Calculated properties

Compound, Space group, System, Method, Median free path of the heat carriers [nm], Median phonon group velocity (heat-carrying modes) [km/s], Median relaxation time τ of the heat carriers [ps]
monoclinic Mg2CdSe3, "Cc, monoclinic", T/K = 300, r²SCAN+rVV10, 120, 2.0, 54